Computed values

Formula; Symmetry; Theory; Result
cubic spinel zinc gallate; -; r2SCAN; unit cell volume (56 atoms) 577.6 Å³
orthorhombic Ag2Al; Cmc2_1, #36; r2SCAN; volume of the unit cell (Z = 4) 203.2 Å³
NaCuC2; P4/mmm; PBEsol; "unit cell volume 67.80 Å³; number of atoms in the cell 4; volume per atom 16.95 Å³"
WMoAl10; P312; PBE; "unit cell volume 185.9 Å³; number of formula units Z 1"